r2SCAN shifted to the HSE06 gap predicts that F6 Li1 Rh1 (space group No. 148) has a refractive index at 589 nm (across c) of 2.86 and a refractive index at 589 nm (along c) of 3.10.